{"formula": "YInSn2Br8", "sg": "P2/m", "xc": "r2SCAN+rVV10 shifted to the HSE06 gap", "long-wavelength refractive index": 2.18, "optical permittivity ε_opt": 4.75, "refractive index at a wavelength of 589 nm": 2.33, "Δn (long-wavelength limit)": 0.027, "589 nm birefringence": 0.009, "energy at which direct absorption first reaches 1 per micrometre [eV]": 2.94}
{"formula": "amorphous Hf0.7Si0.3O1.45N0.36/4H-SiC", "xc": "DFT (r2SCAN)", "remark": "a learned potential made the glass", "density of the insulating layer [g/cm^3]": 7.273, "ε∞ of the gate dielectric": 4.013}
{"formula": "SiO2 (110)", "sg": "I-42d", "case": "O-terminated, with Si beneath, from the bulk band edges", "xc": "DFT (r2SCAN)", "surface IP [eV]": 10.23, "experiment": "SiO2 (amorphous): surface ionisation energy = 9.4 eV"}
{"formula": "Cu16ZnGa15Se16S15I", "sg": "P1", "xc": "r2SCANh", "theoretical electronic band gap [eV]": 1.61}
{"formula": "BaAg2SiTe3S", "sg": "Cm", "case": "n-type conduction", "xc": "HSE06 with spin–orbit coupling", "thermopower at 600 K for a doping level of 1e+18 cm⁻³ [μV K⁻¹]": -501, "thermopower at 600 K for a doping level of 1e+19 cm⁻³ [μV K⁻¹]": -307, "thermopower at 600 K for a doping level of 1e+20 cm⁻³ [μV K⁻¹]": -145, "thermopower at 600 K for a doping level of 1e+21 cm⁻³ [μV K⁻¹]": -53}
{"formula": "CoNiPt6", "sg": "P4/mmm", "xc": "DFT (r2SCAN)", "ρλ product along the least favorable axis [×10⁻¹⁶ Ω m²]": 7.40, "transport spin polarization Pt [%]": 25}
{"formula": "CsSiS3", "sg": "P-1", "case": "+1.5% uniaxial strain along [100], other dimensions held", "xc": "PET-OMat-S (machine-learned potential)", "E_strained − E_unstrained [meV/atom]": 1.629, "σ (uniaxial, tension positive) [GPa]": 1.159}
{"formula": "WNi3", "sg": "I4/mmm", "xc": "DFT-PBEsol", "Debye temperature (elastic) [K]": 434.9}
{"formula": "Sr5Pd6P6", "sg": "Pmma", "xc": "DFT (r2SCAN)", "ωp [eV]": 3.12, "√⟨v_F²⟩ [×10⁵ m/s]": 4.79, "ρ0 × λ [×10⁻¹⁶ Ω m²]": 28.1, "plasma frequency along the direction where it is lowest [eV]": 1.69, "maximum Drude plasma frequency [eV]": 4.42, "electrical resistivity times electron mean free path (ρ·λ) for transport along the best axis [×10⁻¹⁶ Ω m²]": 14.4}
{"formula": "HfZrO4", "sg": "P-1", "case": "Zr_i", "xc": "hybrid DFT (HSE06)", "remark": "further charges may be stable", "(+1/0) level relative to the valence band maximum [eV]": 4.79, "(+1/0) level's depth below the conduction band minimum [eV]": 0.64}
{"formula": "copper gallium sulfide (110) covered by rhombohedral lanthanum aluminate (11-20)", "xc": "r2SCAN+rVV10", "work of separation W_sep [J/m^2]": 1.34, "shortest interfacial contact distance [Å]": 1.89, "interface dipole [eV]": -1.33}
{"formula": "silicon(100) covered by Er5Si3, with Al segregation", "xc": "DFT (r2SCAN)", "specific interfacial energy [J/m^2]": 0.53}